Calculated properties

a learned potential, harmonic, at constant volume, on a structure that the potential relaxed and DFT didn't predicts that Cu4Mg5Na2 in No. 139 (element: Na) has a lattice specific heat C_v at 298 K (harmonic phonons, ML potential) of 260 J/(mol K).
PBEsol, quasi-harmonic to first order, at constant pressure, with the electrons' part, if any gives β-LiPb in Pm-3m an isobaric heat capacity C_p at 300 K (PBEsol) of 49.4 J/(mol K).